{"compound": "Tl₃NpSn₂Te₆", "space_group": "C2/m", "method": "r2SCAN+rVV10", "energy above hull [meV/atom]": 34, "cohesive energy [eV/atom]": 3.34, "states at Fermi level [per eV per atom]": 0.59, "unenhanced Sommerfeld coefficient [mJ/(mol K²)]": 16.7, "density [g/cm³]": 7.53, "formation energy with spin-orbit coupling [eV/atom]": -0.476}
{"compound": "Ti6As2O", "space_group": "C2/m", "method": "r²SCAN", "energy above hull [meV/atom]": 42, "cohesive energy [eV/atom]": 5.32, "states at Fermi level [per eV per atom]": 0.64, "unenhanced Sommerfeld coefficient [mJ/(mol K²)]": 13.50, "density [g/cm³]": 5.73}
{"compound": "Mn₂Pd₂Pt", "space_group": "Immm", "method": "r²SCAN", "energy above hull [meV/atom]": 35, "cohesive energy [eV/atom]": 4.61, "states at Fermi level [per eV per atom]": 0.41, "unenhanced Sommerfeld coefficient [mJ/(mol K²)]": 4.85, "density [g/cm³]": 11.6, "formation energy with spin-orbit coupling [eV/atom]": -0.529}
{"compound": "NbFe₈Al₃", "space_group": "P3m1", "method": "r²SCAN", "energy above hull [meV/atom]": 125, "cohesive energy [eV/atom]": 4.62, "states at Fermi level [per eV per atom]": 0.56, "unenhanced Sommerfeld coefficient [mJ/(mol K²)]": 16.0, "density [g/cm³]": 6.65}
{"compound": "Y₃HfCo₈", "space_group": "R3m", "method": "r²SCAN", "energy above hull [meV/atom]": 76, "cohesive energy [eV/atom]": 4.82, "states at Fermi level [per eV per atom]": 0.73, "unenhanced Sommerfeld coefficient [mJ/(mol K²)]": 20.5, "density [g/cm³]": 8.47, "formation energy with spin-orbit coupling [eV/atom]": -0.110}
{"compound": "Sr₃Al₂HfO₉", "space_group": "P3̄m1", "method": "r²SCAN", "energy above hull [meV/atom]": 84, "cohesive energy [eV/atom]": 6.07, "states at Fermi level [per eV per atom]": 0.33, "unenhanced Sommerfeld coefficient [mJ/(mol K²)]": 11.7, "density [g/cm³]": 5.94, "formation energy with spin-orbit coupling [eV/atom]": -3.103}
{"compound": "Ba₄Zn₃", "space_group": "R3̄m", "method": "r²SCAN", "energy above hull [meV/atom]": 57, "cohesive energy [eV/atom]": 1.91, "states at Fermi level [per eV per atom]": 0.98, "unenhanced Sommerfeld coefficient [mJ/(mol K²)]": 16.17, "density [g/cm³]": 4.54}
{"compound": "Ca₅In₂Ge", "space_group": "I4/mcm", "method": "r²SCAN", "energy above hull [meV/atom]": 116, "cohesive energy [eV/atom]": 2.86, "states at Fermi level [per eV per atom]": 0.65, "unenhanced Sommerfeld coefficient [mJ/(mol K²)]": 12.32, "density [g/cm³]": 3.36}
{"compound": "TaH", "space_group": "Cccm", "method": "r²SCAN", "energy above hull [meV/atom]": 0.0, "cohesive energy [eV/atom]": 5.36, "states at Fermi level [per eV per atom]": 0.21, "unenhanced Sommerfeld coefficient [mJ/(mol K²)]": 0.98, "density [g/cm³]": 14.81, "formation energy with spin-orbit coupling [eV/atom]": -0.217, "experimental value": "TaH (phase not stated): density = 15.1 g/cm³ (given as specific gravity)"}
{"compound": "Ca₈Rh₂Pt", "space_group": "Cm", "method": "r²SCAN", "energy above hull [meV/atom]": 74, "cohesive energy [eV/atom]": 3.40, "states at Fermi level [per eV per atom]": 0.62, "unenhanced Sommerfeld coefficient [mJ/(mol K²)]": 16.2, "density [g/cm³]": 3.71, "formation energy with spin-orbit coupling [eV/atom]": -0.365}
{"compound": "RhCu3", "space_group": "Cmmm", "method": "r²SCAN", "energy above hull [meV/atom]": 31, "cohesive energy [eV/atom]": 4.25, "states at Fermi level [per eV per atom]": 0.67, "unenhanced Sommerfeld coefficient [mJ/(mol K²)]": 6.32, "density [g/cm³]": 10.01}
{"compound": "Ba₃Ga₄", "space_group": "Immm", "method": "r²SCAN", "energy above hull [meV/atom]": 31, "cohesive energy [eV/atom]": 2.99, "states at Fermi level [per eV per atom]": 0.82, "unenhanced Sommerfeld coefficient [mJ/(mol K²)]": 13.58, "density [g/cm³]": 5.01}
{"compound": "YSbS", "space_group": "I4/mmm", "method": "r²SCAN", "energy above hull [meV/atom]": 60, "cohesive energy [eV/atom]": 4.80, "states at Fermi level [per eV per atom]": 0.08, "unenhanced Sommerfeld coefficient [mJ/(mol K²)]": 0.60, "density [g/cm³]": 5.61, "formation energy with spin-orbit coupling [eV/atom]": -1.589}
{"compound": "Mg4Ag2Ga3", "space_group": "C2/m", "method": "r²SCAN", "energy above hull [meV/atom]": 78, "cohesive energy [eV/atom]": 2.45, "states at Fermi level [per eV per atom]": 0.29, "unenhanced Sommerfeld coefficient [mJ/(mol K²)]": 6.21, "density [g/cm³]": 5.28}
{"compound": "ZnSnSbAs", "space_group": "I2₁2₁2₁", "method": "r2SCAN+rVV10", "energy above hull [meV/atom]": 27, "cohesive energy [eV/atom]": 2.89, "states at Fermi level [per eV per atom]": 0.002, "unenhanced Sommerfeld coefficient [mJ/(mol K²)]": 0.020, "density [g/cm³]": 5.66, "formation energy with spin-orbit coupling [eV/atom]": -0.138}
{"compound": "Ni₄Pt₂Ga", "space_group": "P1", "method": "r²SCAN", "energy above hull [meV/atom]": 85, "cohesive energy [eV/atom]": 4.88, "states at Fermi level [per eV per atom]": 0.74, "unenhanced Sommerfeld coefficient [mJ/(mol K²)]": 12.25, "density [g/cm³]": 13.2, "formation energy with spin-orbit coupling [eV/atom]": -0.182}